Compound, Space group, System, Functional, Remark, Result
CuMnCrO4, P4122, -, r2SCAN+U, -, bulk modulus 179 GPa
monoclinic Ba₂CaUO₆, "P2₁/c, No. 14", -, r2SCAN shifted to the HSE06 gap, -, threshold energy for direct absorption of 1 per micrometer 4.81 eV; calculated absorption onset energy minus bandgap 0.68 eV; threshold energy for direct absorption of 10 per micrometer 5.08 eV; direct optical absorption coefficient α at λ = 589 nm 0.00 per μm; limiting efficiency of a 0.5-micrometre-thick solar cell based on the direct absorption spectrum 0.0 %
tetragonal Fe₄Ni₂Pt, "P4/mmm, No. 123", -, r²SCAN, -, magnetic moment per atom 0.00 μB/atom
orthorhombic SrCaMgSbP, "Cmc2₁, No. 36", -, r2SCAN+rVV10, -, ΔE_hull 15 meV per atom; cohesive energy of the solid 3.65 eV per atom; density 3.57 g/cm³; SOC-corrected formation energy -1.185 eV per atom
Na2AuGa3, Cm, -, r²SCAN, -, V/N 20.3 A^3/atom
orthorhombic FePSe, "Pmn2₁, No. 31", -, r²SCAN, -, ΔEf -0.31 eV per atom
β-iron tetraphosphide, -, CB electrons, r2SCAN + spin-orbit coupling, "The undoped crystal's own electrons and holes change the coefficient by 10 μV/K or more up to 10¹⁸ per cm³ at 900 K, and the second set's often at heavier doping and lower temperature too. Those values hang on the gap, and on giving electrons and holes the same relaxation time. r2SCAN usually makes a gap too narrow", 300 K Seebeck coefficient when doped to 1e+18 carriers per cubic centimeter -594 μV K⁻¹; 300 K Seebeck coefficient when doped to 1e+19 carriers per cubic centimeter -400 μV K⁻¹; 300 K Seebeck coefficient when doped to 1e+20 carriers per cubic centimeter -227 μV K⁻¹; 300 K Seebeck coefficient when doped to 1e+21 carriers per cubic centimeter -90 μV K⁻¹
tetragonal BiPaV₂O₈, "I-4m2, No. 119", -, r²SCAN, -, electric field gradient Vzz at Bi -2.44 ×10²¹ V/m²; EFG asymmetry (Bi) 0.00; size of the Bi NMR quadrupolar coupling CQ 24.9 MHz; highest pure quadrupole resonance frequency of bismuth 4.14 MHz
tetragonal CaSnO₂S, "P4mm, No. 99", absolute temperature 300 K, r²SCAN, -, median mean free path of heat-carrying phonons 48 nm; median vg (heat carriers) 3.1 km/s; median lifetime of the phonons responsible for heat conduction 13 ps
α-Gd₂NCl₃, -, absolute temperature 300 K, r²SCAN, -, "median group velocity of heat-carrying phonons along the direction of highest thermal conductivity 2.3 km/s; median τph (heat carriers, highest-κ direction) 2.0 ps"
orthorhombic W₅Mo, "Cmmm, No. 65", -, HSE, -, ΔEf 0.00 eV per atom
BaGe2NbN5, P21/c, -, r2SCAN+rVV10, -, V/N 14.9 A^3/atom